interface between Os and β-Ga₂O₃(001) by r2SCAN => specific interface energy γ_i 2.94 J/m^2
tetragonal CaRuPtSi₂ [I-4m2, no. 119] by r2SCAN => electronic density of states N(E_F) with SO coupling 0.28 per eV per atom, cohesive energy including spin-orbit coupling 5.47 eV per atom
EuCu3Fe4O12 [Im-3] by r2SCAN+U shifted to the HSE06 gap => linear absorption coefficient (direct transitions, 589 nm) 12 per μm, ideal solar conversion efficiency of a 0.5 micron thick PV cell without phonon-assisted absorption 22.6 %
hexagonal ordered YTe₀.₅Se₀.₅ [P6₃/mmc, no. 194] by r2SCAN+rVV10 => electric field gradient (EFG) V_zz at yttrium nuclei -1.12 ×10²¹ V/m², yttrium electric field gradient (EFG) asymmetry parameter 0.00, electric field gradient (EFG) V_zz at tellurium nuclei 6.70 ×10²¹ V/m², tellurium electric field gradient (EFG) asymmetry parameter 0.00, electric field gradient (EFG) V_zz at selenium nuclei -0.19 ×10²¹ V/m², selenium electric field gradient (EFG) asymmetry parameter 0.00
melilite-type Ba₂ZnGe₂OS₆, at 600 K by r2SCAN => a-axis lattice thermal conductivity 1.1 W/m-K, lattice thermal conductivity along the b axis 1.1 W/m-K, lattice thermal conductivity κ_l in the c direction 1.0 W/m-K
orthorhombic Ca₄MgSi₂N₆ [Fddd, no. 70], silicon-on-magnesium antisite defect by HSE06 => (2+/0) transition level above the valence band 2.42 eV, (2+/0) transition level below the conduction band 1.23 eV, (0/-) acceptor level above the valence band 2.98 eV, (0/-) acceptor level below the conduction band 0.67 eV, (-/2-) double acceptor level above the valence band 3.33 eV, (-/2-) double acceptor level below the conduction band 0.31 eV
Cm ScAl3N4(010) [wurtzite (11-20)] on I-42d CuGaS2(101) by r2SCAN+rVV10 => W_sep 1.08 J/m^2, shortest interatomic distance across the interface 1.90 angstrom, interface dipole potential -1.43 eV
hcp yttrium [P6₃/mmc, no. 194] by PBE => P-wave velocity 4.13 km s⁻¹, transverse acoustic velocity 2.43 km s⁻¹, Debye temperature (Θ_D) 250 K [observed: longitudinal speed of sound = 4.3 km/s, transverse speed of sound = 2.52 km/s, Debye temperature = 256 K (calorimetric)]
C8H6Br2N2S [Pca21] by r2SCAN+rVV10 => formation energy relative to the convex hull 337 meV/atom, E_coh per atom 4.76 eV per atom, calculated density 2.24 g/cm3
Ta5S8 [P63/mmc] by r2SCAN => current spin polarization (I_maj − I_min)/(I_maj + I_min) 11 %, ħω_p (minimum over directions) 1.19 eV, largest principal value of the plasma frequency tensor 1.37 eV, resistivity–MFP product 66.1 10⁻¹⁶ Ω m², ρλ along the best axis 60.1 10⁻¹⁶ Ω m², worst-axis ρλ product 82.6 10⁻¹⁶ Ω m²
AlGeSe [R-3m] by vdW-DF-cx => atomic volume 24.2 A^3/atom
orthorhombic Sn₃HfO₈ [Immm, no. 71] by HSE06 => calculated minimum direct energy gap 3.551 eV
monoclinic Sr₁₆Ni₁₅OsO₄₈ [Cm, no. 8] by r2SCAN+U => maximum local moment m_max 1.57 Bohr magnetons, saturation magnetisation μ_0M_s 0.00 T, E(lowest non-FM order) − E(FM) -41 meV per magnetic atom
Sc2CoCuGa4 [Amm2] by r2SCAN => n(Sc 3d) per atom summed over filled states 1.9, occupied Sc 3d band centre relative to E_F -1.95 eV, n(Co 3d) per atom summed over filled states 8.0, occupied Co 3d band centre relative to E_F -1.38 eV, n(Cu 3d) per atom summed over filled states 9.6, occupied Cu 3d band centre relative to E_F -3.83 eV
orthorhombic BaCaSi [Pnma, no. 62] by r2SCAN+rVV10 => calculated density 3.49 g/cm3, formation energy with respect to competing phases -39 meV/atom, E_coh per atom 3.64 eV per atom
monoclinic CdAlSiAs₃ [P2₁, no. 4], (101)-oriented surface by r2SCAN => surface energy 0.56 J/m^2
Ba2SrTi2O7 [I4/mmm] by r2SCAN => calculated density 5.69 g/cm3
Sc3Ru3AlGe2 [P-62m] by r2SCAN => Sc 3d projected DOS at the Fermi level (states/eV per Sc atom) 0.41, Ru 4d projected DOS at the Fermi level (states/eV per Ru atom) 0.41, Al 3p projected DOS at the Fermi level (states/eV per Al atom) 0.30, Ge 4s projected DOS at the Fermi level (states/eV per Ge atom) 0.005, Ge 4p projected DOS at the Fermi level (states/eV per Ge atom) 0.30
Mg4Bi [I4/m] by r2SCAN => free-carrier plasma energy without interband screening 6.14 eV, ħω of the lowest plasmon 11.73 eV, localized surface plasmon resonance quality factor −ε_1/ε_2 at 633 nm 0.89, opaque-surface solar absorptance α_sol 23 %, visible light transmittance of a 10 nm film 16 %, hyperbolic window width 0.00 eV
hexagonal YGa₆Sb₃Se₆ [P6₃mc, no. 186] by r2SCAN+rVV10 => magnetic moment per atom 0.00 Bohr magnetons per atom
Nb2Ru5SiB2 [P4/mbm] by r2SCAN => enthalpy of formation -0.65 eV per atom
tetragonal YPd₅S [P4/mmm, no. 123] by r2SCAN => plasma frequency ω_p 2.95 eV, √⟨v_F²⟩ 2.94 ×10⁵ m/s, electrical resistivity times electron MFP 19.4 ×10⁻¹⁶ Ω m², minimum unscreened plasma frequency 2.86 eV, ω_p,max 2.99 eV, figure of merit ρλ along the optimal transport axis 18.0 ×10⁻¹⁶ Ω m²
Cs3KCd2Pb2 [Pm] by HSE06 => calculated E_g 0.58 eV
rhombohedral Y₃Ag₃TiS₈ [R-3m, no. 166] by HSE06 + spin-orbit coupling => Seebeck coefficient along a at zero doping and T = 900 K 593 μV K⁻¹, S_c (undoped, 900 K) 884 μV K⁻¹